DFT results

With PET-MAD-S 1.6 (machine-learned potential), we obtain for LiAgB$_2$S$_4$ [I$\bar{4}$] a unit cell volume (Z = 2) of 248.7 Å³ and a volume per atom of 15.54 Å³.

Calculations on KY$_2$ThSb$_2$Te$_2$ [P6$_3$/mmc] with r²SCAN+rVV10 yield a unit cell volume of 525.4 Å³ and a number of formula units Z of 2.

Calculations on orthorhombic Ag$_2$CrO$_4$ with PBE0 yield a unit cell volume (Z = 4) of 404.0 Å³.

Calculations on ScCl$_3$ [P6$_3$/m] with MACE-MPA-0 (machine-learned potential) (remark: doubtful: it relaxed to a cell whose proportions differ from the given one's by over 8%) yield a unit cell volume of 277.4 Å³ and a number of formula units Z of 2.

With PET-MAD-S 1.6+D3(BJ) (machine-learned potential), we obtain for CuInSi2O6 [R3] a unit cell volume (hexagonal axes) of 288.2 Å³ and a number of atoms in the cell of 30.

Calculations on SnO$_2$ [C2/c] with DFT (PBE) yield a unit cell volume of 403.0 Å³ and a number of atoms in the cell of 24.

Calculations on InGa$_2$AlP$_4$ [P$\bar{4}$2m] with PET-MAD-S 1.6 (machine-learned potential) yield a unit cell volume (8 atoms) of 172.8 Å³.

With DFT (PBEsol), we obtain for Sc2BiAlO6 [R3] a unit cell volume (hexagonal axes, Z = 3) of 344.2 Å³ and a volume per atom of 11.47 Å³.

With DFT (PBEsol), we obtain for Hg$_2$Cd$_2$Se$_3$Te [P$\bar{4}$m2] a unit cell volume of 238.8 Å³ and a number of formula units Z of 1.

Calculations on Ta [Im$\bar{3}$m] with r2SCAN meta-GGA yield a unit cell volume of 36.30 Å³ and a number of atoms in the cell of 2.

Calculations on RuO$_2$ [P4$_2$/mnm] with SevenNet-l3i5 (machine-learned potential) yield a unit cell volume of 64.81 Å³ and a number of atoms in the cell of 6.

Calculations on Al5PAs4 [I-4] with DFT (PBEsol) yield a unit cell volume of 448.0 Å³ and a number of formula units Z of 2.

Calculations on spinel CdIn$_2$S$_4$ with r²SCAN+D3 yield a unit cell volume (56 atoms) of 1284 Å³.

Calculations on RuMo$_3$ [P2$_1$/m] with DFT (PBEsol) yield a unit cell volume (Z = 2) of 120.0 Å³ and a volume per atom of 15.00 Å³.

With PET-OMAD-S+D3(BJ) (machine-learned potential), we obtain for beta-Al$_2$TiO$_5$ a unit cell volume of 320.6 Å³ and a number of atoms in the cell of 32.

Calculations on Al$_2$B$_2$N$_3$P [P$\bar{6}$m2] with DFT-LDA yield a unit cell volume of 99.87 Å³, a number of formula units Z of 1 and a volume per atom of 12.48 Å³.